Crystal, Space group, Method, Result
In2PSb, R3m, PET-OMat-S (machine-learned potential), unit cell volume (hexagonal axes) 376.4 Å³; number of formula units Z 3
MoP (molybdenum phosphide), P63/mmc, PBE, cell volume (Z = 2) 71.24 Å³; volume per atom 17.81 Å³
NbHf4N4, I4/m, MACE-MPA-0 (machine-learned potential), cell volume V (18 atoms) 228.2 Å³; volume per atom 12.68 Å³
ZnSiN2, R-3m, MACE-MPA-0 (machine-learned potential), unit-cell volume (hexagonal axes) 106.9 Å³; number of formula units Z 3; volume per atom 8.909 Å³
IrHf3, I-42m, PBEsol, cell volume V 626.9 Å³; number of formula units Z 8
MgAgF3, Pnma, r2SCAN+rVV10, cell volume (20 atoms) 233.6 Å³
TaNb4N5, R-3m, PET-OMAD-S (machine-learned potential), "unit cell volume (hexagonal axes, 30 atoms) 314.9 Å³"
MnCoGd2O6, P21/c, PBE, unit cell volume 226.8 Å³; number of formula units Z 2